* SrCuIn₆ in P4/mmm, tetragonal: r2SCAN meta-GGA mean Bader basin volume (Sr) 22.2 Å³, mean Bader basin volume (Cu) 17.7 Å³, mean Bader basin volume (In) 27.7 Å³
* GdTaO₄ (010) (P2/c) covered by RbSmO₂ (10-14) (R-3m): r2SCAN+rVV10 with HSE06 band edges (remark: 4f levels left out) valence offset (film less substrate) 0.922 eV, conduction offset (film less substrate) 0.204 eV
* KNa₂MnBr₆ in P1, triclinic: r2SCAN+U+rVV10 shifted to the HSE06 gap calculated onset above band gap 0.03 eV, onset of direct absorption at 10 per μm 1.69 eV, direct absorption at 589 nm 9.8 per μm, efficiency of an ideal solar cell 0.5 μm thick by direct absorption 27.7 %
* bismuth metasilicate in Cmc2₁, orthorhombic, (100) surface plane, terminated by a half-occupied layer of O over Bi: r2SCAN meta-GGA empty surface states below conduction bottom 1.07 eV, tensile surface stress averaged over directions 0.2 N/m
* TaNi₃Zn₂ in P4/mmm, tetragonal: r2SCAN meta-GGA electrons per atom (filled shells, Ta 5d) 4.2, band centre from the Fermi level (filled shells, Ta 5d) -2.72 eV, electrons per atom (filled shells, Ni 3d) 9.0, band centre from the Fermi level (filled shells, Ni 3d) -2.09 eV, electrons per atom (filled shells, Zn 3d) 10, band centre from the Fermi level (filled shells, Zn 3d) -7.50 eV
* Mg₃ZnSn₂ in Ibam, orthorhombic: r2SCAN meta-GGA states at the Fermi level 0.28 per eV per atom
* Tm6WO12 in R-3: r2SCAN meta-GGA energy of formation -3.73 eV/atom
* PtPdTe₄ in P2₁/c, monoclinic: r2SCAN+rVV10 (remark: without LO-TO splitting) top optical phonon 158 cm-1
* In0.4375Al0.4375Ga0.125P0.625Sb0.375/In0.125Al0.875P0.5625Sb0.4375 on InP(001): HSE06+SOC hole barrier from the first layer into the second 0.176 eV, calculated first layer's gap 1.451 eV, calculated second layer's gap 1.385 eV
* LaScAg2 in P4/mmm: r2SCAN meta-GGA plasma frequency 4.51 eV, rms Fermi velocity 4.81 ×10⁵ m/s, resistivity times mean free path 12.2 ×10⁻¹⁶ Ω m², lowest plasma frequency 3.52 eV, highest plasma frequency 4.93 eV, resistivity times mean free path along best axis 10.5 ×10⁻¹⁶ Ω m²
* WSb₂S in C2/m, monoclinic: r2SCAN meta-GGA interband ε2 (3 eV) 15, interband ε2 (5 eV) 11
* scandium(III) sulfide in Fddd, orthorhombic, Cu on the Sc site: r2SCAN, against HSE06's band edges defect's donor level, below the conduction-band bottom 1.84 eV, defect's acceptor level, above the valence-band top 0.68 eV, defect's deepest level, from the nearer band edge 0.68 eV, peak of the defect's emission 0.92 eV, defect's classical barrier to capture 0.54 eV